{"formula": "rhombohedral Th2AsI2", "sg": "R-3m, #166", "xc": "rev-vdW-DF2", "formation energy [eV per atom]": -1.25}
{"formula": "orthorhombic CsBaBi", "sg": "Pnma, #62", "xc": "r2SCAN+rVV10", "formation energy [eV per atom]": -0.93}
{"formula": "rhombohedral ordered Sn0.375Si0.625", "sg": "R3m, #160", "xc": "SCAN", "remark": "doubtful: it includes the strain energy of another functional's geometry", "formation energy [eV per atom]": 0.19}
{"formula": "trigonal Li4GaBr5", "sg": "P3m1, #156", "xc": "r2SCAN+rVV10", "formation energy [eV per atom]": -1.44}
{"formula": "orthorhombic NiCu3Au4", "sg": "Pmmm, #47", "xc": "r2SCAN", "formation energy [eV per atom]": -0.01}
{"formula": "orthorhombic Zr2Rh5As", "sg": "Pbam, #55", "xc": "r2SCAN", "formation energy [eV per atom]": -0.88}
{"formula": "monoclinic Mg17MnAl11", "sg": "Cm, #8", "xc": "r2SCAN", "formation energy [eV per atom]": -0.02}
{"formula": "chalcopyrite ZnSiSb2", "xc": "HSE06", "formation energy [eV per atom]": -0.03}
{"formula": "monoclinic Mn2HTe", "sg": "P21, #4", "xc": "r2SCAN", "formation energy [eV per atom]": -0.23}
{"formula": "monoclinic Y3CuO5", "sg": "P21/m, #11", "xc": "r2SCAN+rVV10", "formation energy [eV per atom]": -3.32}
{"formula": "tetragonal La5Cd2Sn", "sg": "I4/mcm, #140", "xc": "LDA", "remark": "doubtful: it includes the strain energy of another functional's geometry", "formation energy [eV per atom]": -0.35}
{"formula": "tetragonal Pt4Te", "sg": "P-421c, #114", "xc": "PBEsol", "formation energy [eV per atom]": 0.07}
{"formula": "hexagonal ZrRu6Si4", "sg": "P-6m2, #187", "xc": "AM05", "formation energy [eV per atom]": -0.61}
{"formula": "monoclinic BeHfN2", "sg": "Cm, #8", "xc": "r2SCAN", "formation energy [eV per atom]": -1.46}
{"formula": "rhombohedral RbCuIn2Br8", "sg": "R-3, #148", "xc": "r2SCAN+rVV10", "formation energy [eV per atom]": -1.02}
{"formula": "triclinic Na3Ag2HP4O14", "sg": "P-1, #2", "xc": "r2SCAN", "formation energy [eV per atom]": -1.95}